DFT results

## BaBi5 (space group Cmmm)
r2SCAN+rVV10 results
D(E_F): 0.54 per eV per atom

## La6Rh2N (space group P2_1/c)
DFT-r2SCAN results
D(E_F): 0.88 per eV per atom

## CaCoIr (space group Imma)
DFT-r2SCAN results
D(E_F): 0.57 per eV per atom

## CaLaY4 (space group C2/m)
DFT-r2SCAN results
D(E_F): 0.94 per eV per atom

## SrLaMg2Ru (space group P4/mmm)
DFT-r2SCAN results
D(E_F): 0.71 per eV per atom

## Zr7Co3 (space group P63mc)
DFT-r2SCAN results
D(E_F): 0.87 per eV per atom

## Au2In (space group Cmc2_1)
DFT-r2SCAN results
D(E_F): 0.27 per eV per atom

## LaSnOSe2 (space group P4/nmm)
r2SCAN+rVV10 results
D(E_F): 0.16 per eV per atom

## Rh2GaAs (space group P2_1/c)
DFT-r2SCAN results
D(E_F): 0.41 per eV per atom

## Ca3Ni4Cu2 (space group C2/m)
DFT-r2SCAN results
D(E_F): 0.50 per eV per atom

## TaTe4 (space group P4/mcc)
r2SCAN+rVV10 results
D(E_F): 0.28 per eV per atom

## Ce3NiS6 (space group Cmc2_1)
DFT-r2SCAN results
D(E_F): 1.41 per eV per atom

## InSn5Te6 (space group C2/m)
r2SCAN+rVV10 results
D(E_F): 0.32 per eV per atom

## Na2ZrOsO6 (space group Fm-3m)
DFT-r2SCAN results
D(E_F): 0.30 per eV per atom

## SrCa2LaTe4 (space group P2/m)
r2SCAN+rVV10 results
D(E_F): 0.30 per eV per atom

## Na2Sc2Bi2O (space group I4/mmm)
DFT-r2SCAN results
D(E_F): 0.050 per eV per atom

## Y2Ga2Sn (space group Cmmm)
DFT-r2SCAN results
D(E_F): 0.47 per eV per atom

## Zr6RhAu (space group Pm-3)
DFT-r2SCAN results
D(E_F): 1.26 per eV per atom

## LaMg4Ni2 (space group Cmmm)
DFT-r2SCAN results
D(E_F): 0.59 per eV per atom

## TiP-type HfP
DFT-r2SCAN results
D(E_F): 0.27 per eV per atom

## Rh6IrPd (space group C2/m)
DFT-r2SCAN results
D(E_F): 1.19 per eV per atom

## MgSn5 (space group C2/m)
DFT-r2SCAN results
D(E_F): 0.51 per eV per atom

## Sr2NiZn6 (space group P-3m1)
DFT-r2SCAN results
D(E_F): 0.44 per eV per atom

## La8Co3Ru (space group Cm)
DFT-r2SCAN results
D(E_F): 0.78 per eV per atom

## NaTi2O4 (space group Pnma)
r2SCAN+U results
D(E_F): 0.15 per eV per atom

## Y4CNS2 (space group P2/m)
DFT-r2SCAN results
D(E_F): 0.21 per eV per atom

## PdPt3Si2 (space group Pmc21)
DFT-r2SCAN results
D(E_F): 0.16 per eV per atom

## Y4Rh7Sn6 (space group Im-3m)
DFT-r2SCAN results
D(E_F): 0.49 per eV per atom

## YCu3Si2 (space group C2/m)
DFT-r2SCAN results
D(E_F): 0.25 per eV per atom

## LaRh3Sb (space group Cmcm)
DFT-r2SCAN results
D(E_F): 0.61 per eV per atom

## Ca2YHfAs4 (space group P2/m)
DFT-r2SCAN results
D(E_F): 0.32 per eV per atom

## Fe3RhIr12 (space group P4/mmm)
DFT-r2SCAN results
D(E_F): 0.83 per eV per atom